First-principles data

[r2SCAN] Li6Ca3MgP2N8(001) slab [P1] (remark: may be polar): surface formation energy = 1.3 J m-2
[r2SCAN] Bi2WO6 [C2/m], (101) surface: surface formation energy = 0.5 J m-2